r2SCAN+rVV10 run on Ag₂SnTe₂S (Cmc2₁, no. 36) finished: polar well depth ΔE per atom (upper bound) = -23.2 meV/atom, E_nonpolar − E_polar = -23.2 meV/atom
r2SCAN meta-GGA run on Mg₇Ga₅Sn (Imm2, no. 44) finished: energy width ΔE of the hyperbolic window = 0.00 eV, ⟨ε_2^inter⟩ (800–2500 nm) = 92
r2SCAN meta-GGA run on BaLa2GeN4 (Cmcm) finished: Ge 4s orbital occupancy per atom = 1.0, Ge 4s-band center vs. VBM (occupied states) = -9.88 eV, Ge 4p orbital occupancy per atom = 1.3, Ge 4p-band center vs. VBM (occupied states) = -3.58 eV, N 2p orbital occupancy per atom = 4.1, N 2p-band center vs. VBM (occupied states) = -1.71 eV
r2SCAN+rVV10 run on CuInTeS (Cc, no. 9) finished: electron effective mass for density of states calculations = 0.084 mₑ, N_C (300 K) = 6.1e+17 cm⁻³, energy offset of the second conduction band from the first = 1.28 eV, m_h = 0.86 mₑ, hole DOS mass m_dh = 1.7 mₑ, effective density of states in the valence band at 300 K = 5.4e+19 cm⁻³
DFT (PBEsol) run on Fe5B6 (Cmmm) finished: mean spin polarisation of the phonon-limited current = 38 %, largest phonon-limited transport spin polarisation along any direction = 53 %, magnitude of the average transport spin polarization (electron–phonon scattering only) = 38 %, phonon-limited electrical resistivity at 300 K in the lowest-resistivity direction = 34.21 uOhm cm
HSE06 hybrid DFT run on Ba2Mg12Ge7 (P-3) finished: computed band gap E_g = 0.40 eV
r2SCAN+rVV10 with HSE06 band edges run on rhombohedral ZnTiO₃(0001) deposited on cubic Si(111) finished: VBO (ZnTiO₃ − Si) = -3.56 eV, CBO (ZnTiO₃ − Si) = 0.0812 eV
r2SCAN+rVV10 run on C25H20N2O8 (P1) finished: E(VB) − E(VB−1) = 0.30 eV
r2SCAN meta-GGA run on EuMgNi₂Ge₂ (P-3m1, no. 164) finished: Eu 5d orbital occupancy per atom = 1.8, E_F-referenced center of mass of the occupied Eu 5d partial DOS = -2.94 eV, Eu 4f orbital occupancy per atom = 6.8, E_F-referenced center of mass of the occupied Eu 4f partial DOS = -0.38 eV, Ni 3d orbital occupancy per atom = 8.9, E_F-referenced center of mass of the occupied Ni 3d partial DOS = -2.01 eV
r2SCAN+rVV10 run on Pb₃CdSe₄ (211) surface (Pm-3m, no. 221) (remark: perhaps lowered by a distortion) finished: surface energy = 0.39 J m⁻²
r2SCAN meta-GGA run on C₄₉-TiSi₂/Cd₂SeTe(110) contact finished: interface energy E_int = 0.82 J m⁻²
r2SCAN+rVV10 run on BaCuSbSe3 (Pbam) finished: average electron effective mass = 0.45 mₑ
PBEsol+DMFT run on CsRh2As2 (I4/mmm) finished: long-time d-shell moment in the paramagnet (maximum over sites) = 0.023 μ_B, instantaneous d-shell moment (maximum over sites) = 1.223 μ_B, ratio of the quasiparticle effective mass to the band mass = 1.061
r2SCAN meta-GGA run on PdNbO4 (P21/c) (remark: the magnetic order is undecided) finished: net spin moment = 0.01 μB/atom
r2SCAN+rVV10 run on Al5Sb3Te3 (I212121), (110) surface finished: surface energy = 0.65 J m⁻²
PET-OMAD-S (machine-learned potential) run on Sn₃PbSi₂ (Imm2, no. 44) finished: G_VRH = 19.64 GPa, isotropic Young's modulus in the Voigt–Reuss–Hill (VRH) scheme = 51.70 GPa, polycrystalline Poisson's ratio ν (Hill average) = 0.316, polycrystalline longitudinal sound velocity = 3.593 km s⁻¹, isotropic aggregate V_S = 1.862 km s⁻¹, Debye temperature derived from elastic moduli = 199.1 K
r2SCAN meta-GGA run on Zr₄In₂CN (P-3m1, no. 164) finished: interband imaginary permittivity ε″ at 3 eV = 11, interband imaginary permittivity ε″ at 5 eV = 9.7
r2SCAN+U run on Mg₂MnSbO₆ (P1, no. 1), at T = 600 K finished: lattice thermal conductivity κ_L in the a direction = 5.7 W/(m·K), κ_L,b = 5.4 W/(m·K), lattice thermal conductivity along [001] = 6.0 W/(m·K)
SevenNet-l3i5 (machine-learned potential) run on Mg₂TaAlB₈ (P6/mmm, no. 191) finished: G_VRH = 58.00 GPa, isotropic Young's modulus in the Voigt–Reuss–Hill (VRH) scheme = 154.5 GPa, C11 = 400.2 GPa, C12 = 87.98 GPa, C13 = 35.04 GPa, C33 = 290.4 GPa
r2SCAN meta-GGA run on Au2O(SeO3)2 (Pba2) finished: powder d_eff = 3.70 pm/V, d_max for E(2ω) ∥ E(ω) = 4.65 pm/V, Miller's delta = 0.054 pm/V
HSE06 hybrid DFT run on Cs2PbCeSe4 (P2/m) finished: computed E_g (direct) = 1.24 eV, computed E_g (with SOC) = 1.14 eV, computed direct gap E_g,dir with spin-orbit coupling included = 1.14 eV
HSE06+D3(BJ) run on ZrSnPtS₆ (Cm, no. 8) finished: computed direct band gap = 1.931 eV
r2SCAN meta-GGA run on Sr₂Pd₄ZnIn₃ (P-4m2, no. 115) finished: real part ε_1 of the complex permittivity for 633 nm light = -12, ε″(633 nm) = 11
r2SCAN meta-GGA run on CuAsP (P2₁/c, no. 14) finished: average electron effective mass = 0.46 mₑ